At the PET-OMat-S (machine-learned potential) level, TaWAl2 in Pm (remark: without LO-TO splitting) shows a maximum zone-center phonon frequency (no LO-TO splitting) of 356 cm⁻¹.
At the HSE06 level, Hf1 Nb1 Ti1 Zn1 in P4mm (remark: without LO-TO splitting) shows a maximum zone-center phonon frequency (no LO-TO splitting) of 238 cm⁻¹.
At the HSE06 level, epsilon-dititanium nitride ((110) biaxial strain, ε = -1%) (remark: without LO-TO splitting) shows a maximum zone-center phonon frequency (no LO-TO splitting) of 685 cm⁻¹.
At the r2SCAN level, F6 Hg1 Na3 in R3 (remark: without LO-TO splitting) shows a maximum zone-center phonon frequency (no LO-TO splitting) of 409 cm⁻¹.
At the r2SCAN+D3(BJ) level, selenium(IV) oxide in Pmc21 (+2% [010] uniaxial strain) (remark: without LO-TO splitting) shows a maximum zone-center phonon frequency (no LO-TO splitting) of 931 cm⁻¹.
According to r2SCAN, La2WO6 in P212121 (remark: without LO-TO splitting) has a maximum zone-center phonon frequency (no LO-TO splitting) of 817 cm⁻¹.
At the r2SCAN level, Cu2CdPbS2Se2 in C2 (+3.6% shear strain between [010] and [100]) (remark: without LO-TO splitting) shows a maximum zone-center phonon frequency (no LO-TO splitting) of 280 cm⁻¹.
According to PET-OMat-S (machine-learned potential), AgPb2As3 in Cc (remark: without LO-TO splitting) has a maximum zone-center phonon frequency (no LO-TO splitting) of 182 cm⁻¹.
According to PBEsol, Cs1 H2 K1 S2 in Pm ((100) biaxial strain, ε = -1%) (remark: without LO-TO splitting) has a maximum zone-center phonon frequency (no LO-TO splitting) of 2566 cm⁻¹.
At the r2SCAN level, potassium tetrafluoroargentate(II) in Cmce (remark: has imaginary modes; without LO-TO splitting) shows a maximum zone-center phonon frequency (no LO-TO splitting) of 418 cm⁻¹.
According to r2SCAN, Al2 As3 P1 Sr3 in C2 (remark: without LO-TO splitting) has a maximum zone-center phonon frequency (no LO-TO splitting) of 389 cm⁻¹.
At the SevenNet-0 (machine-learned potential) level, Sc2Ir3PdSi4 in P-4m2 (remark: without LO-TO splitting) shows a maximum zone-center phonon frequency (no LO-TO splitting) of 429 cm⁻¹.
According to r2SCAN, CsCaIrH6 in F-43m (remark: without LO-TO splitting) has a maximum zone-center phonon frequency (no LO-TO splitting) of 2017 cm⁻¹.
According to HSE06, NaLiTeO4 in I-4 (+1.6% uniaxial strain along [110]) (remark: without LO-TO splitting) has a maximum zone-center phonon frequency (no LO-TO splitting) of 817 cm⁻¹.
At the r2SCAN level, monoclinic aluminium niobate in C2/m (remark: without LO-TO splitting) shows a maximum zone-center phonon frequency (no LO-TO splitting) of 945 cm⁻¹.
According to r2SCAN, Al3 Mg2 S8 Ti1 in R-3m (remark: without LO-TO splitting) has a maximum zone-center phonon frequency (no LO-TO splitting) of 413 cm⁻¹.
According to PBEsol, TiPdGe in P-62m (+3.6% biaxial strain in the (0001) plane, other dimensions held) (remark: without LO-TO splitting) has a maximum zone-center phonon frequency (no LO-TO splitting) of 228 cm⁻¹.
According to PBEsol, Al1 Au3 Ga1 Sb5 in R3m (remark: without LO-TO splitting) has a maximum zone-center phonon frequency (no LO-TO splitting) of 315 cm⁻¹.
At the r2SCAN level, C2 In1 K1 O6 in R-3 (remark: without LO-TO splitting) shows a maximum zone-center phonon frequency (no LO-TO splitting) of 1414 cm⁻¹.
At the PET-MAD-S 1.6 (machine-learned potential) level, AgCuIn in P-6m2 (remark: without LO-TO splitting) shows a maximum zone-center phonon frequency (no LO-TO splitting) of 190 cm⁻¹.
At the MACE-MPA-0 (machine-learned potential) level, B2 Co2 Tb1 in I4/mmm (remark: not the ground state; without LO-TO splitting) shows a maximum zone-center phonon frequency (no LO-TO splitting) of 555 cm⁻¹.
At the SevenNet-0 (machine-learned potential) level, Al3 In1 P2 Sb2 in Cm (+0.75% [010]/[001] shear strain) (remark: without LO-TO splitting) shows a maximum zone-center phonon frequency (no LO-TO splitting) of 366 cm⁻¹.
According to r2SCAN+rVV10, kesterite Ag2ZnSnTe4 (remark: without LO-TO splitting) has a maximum zone-center phonon frequency (no LO-TO splitting) of 183 cm⁻¹.
According to PBEsol, HfSiC2 in P63mc (remark: without LO-TO splitting) has a maximum zone-center phonon frequency (no LO-TO splitting) of 838 cm⁻¹.
According to PET-OMat-S (machine-learned potential), Al1 Ga2 Mn3 in Cmmm (remark: without LO-TO splitting) has a maximum zone-center phonon frequency (no LO-TO splitting) of 317 cm⁻¹.
At the r2SCAN level, Cd1 Ge1 Se4 Zn1 in I-4 (+1.2% [100] uniaxial strain) (remark: without LO-TO splitting) shows a maximum zone-center phonon frequency (no LO-TO splitting) of 280 cm⁻¹.
At the r2SCAN level, Al4 O8 Si1 in C2/m (remark: without LO-TO splitting) shows a maximum zone-center phonon frequency (no LO-TO splitting) of 951 cm⁻¹.
According to r2SCAN, Bi1 Lu1 O8 P1 Y1 in I-4m2 (remark: without LO-TO splitting) has a maximum zone-center phonon frequency (no LO-TO splitting) of 1017 cm⁻¹.
According to HSE06, Co1 Hf2 V3 in R-3m (+2% [11-20] uniaxial strain) (remark: without LO-TO splitting) has a maximum zone-center phonon frequency (no LO-TO splitting) of 333 cm⁻¹.
According to EAM (force field), CuAl2-type Ta2Ni ((100)-plane biaxial strain: +2%, cell clamped out of plane) (remark: without LO-TO splitting) has a maximum zone-center phonon frequency (no LO-TO splitting) of 276 cm⁻¹.
According to r2SCAN, Cd1 O5 Sr4 in I4/mmm (remark: without LO-TO splitting) has a maximum zone-center phonon frequency (no LO-TO splitting) of 524 cm⁻¹.
At the r2SCAN level, Ba2 Rh2 Zn1 in R-3m (remark: without LO-TO splitting) shows a maximum zone-center phonon frequency (no LO-TO splitting) of 208 cm⁻¹.